DFT results

compound  space group  lab value  functional  harmonic heat capacity at 298 K by r2SCAN [J/(mol K)]
Hf2Te  C2/m  -  r²SCAN, harmonic, at constant volume  72.6
fluorite-type copper dialuminide (CuAl2)  -  CuAl2 (I4/mcm): heat capacity = 73.56 J/(mol K) (290 to 373 K, mean over 17-100 C)  r²SCAN+rVV10, harmonic, at constant volume  66.9